First-principles data

3R-MoTe2 in R3m; r2SCAN+D4 with independent particles and HSE06's gap; difference in optical absorption threshold between polarizations: 0.45 eV
anti-K2NiF4-type Ca4As2O, gap: HSE06, wavelength: 589, thickness: 500; r2SCAN with independent particles and HSE06's gap; difference in optical absorption threshold between polarizations: 0.51 eV; absorption coefficient at 589 nm: 0.00 per μm; theoretical maximum solar cell efficiency for a film 500 nm thick: 15.6 %; independent-particle electronic dielectric constant: 6.74
In3 P1 S3 Sn1 in P3m1; r2SCAN with independent particles and HSE06's gap; difference in optical absorption threshold between polarizations: 0.71 eV
Cd3 Cs2 Nb2 S9 in P1, gap: G0W0, wavelength: 589, thickness: 500; r2SCAN with independent particles and G0W0's gap; difference in optical absorption threshold between polarizations: 0.07 eV; absorption coefficient at 589 nm: 0.00 per μm; theoretical maximum solar cell efficiency for a film 500 nm thick: 0.8 %; independent-particle electronic dielectric constant: 4.44; νd: 13.6
O6 P2 Ti1 in R-3, gap: G0W0, wavelength: 589, thickness: 500; r2SCAN+rVV10 with independent particles and G0W0's gap; difference in optical absorption threshold between polarizations: 0.15 eV; absorption coefficient at 589 nm: 0.00 per μm; independent-particle electronic dielectric constant: 3.41; νd: 29.9
C2 Na1 Si1 in P-3m1, gap: HSE06, wavelength: 589, thickness: 500; r2SCAN with independent particles and HSE06's gap; difference in optical absorption threshold between polarizations: 1.76 eV; absorption coefficient at 589 nm: 6.74 per μm; theoretical maximum solar cell efficiency for a film 500 nm thick: 24.1 %; independent-particle electronic dielectric constant: 5.10